Simulation summary

[r2SCAN] MnNi₂Zn (#123), neutral manganese-site vacancy, 32-atom cell: mean outward relaxation of the nearest neighbours around the defect = -0.041 Å, displacement d_max of the most displaced host atom = 0.050 Å
[r2SCAN] Hf₂Mo₃Cr (#166), neutral chromium on the molybdenum site, 24-atom cell: mean outward relaxation of the nearest neighbours around the defect = -0.045 Å, displacement d_max of the most displaced host atom = 0.051 Å
[r2SCAN+D3(BJ)] WMoS3Se (Cm), neutral Se-on-S antisite (site 2 of 3), 36-atom cell: mean outward relaxation of the nearest neighbours around the defect = 0.011 Å, displacement d_max of the most displaced host atom = 0.039 Å
[r2SCAN] Mg₂Rh₅NiB₂ (#127), neutral magnesium on the nickel site, 40-atom cell: mean outward relaxation of the nearest neighbours around the defect = 0.052 Å, displacement d_max of the most displaced host atom = 0.057 Å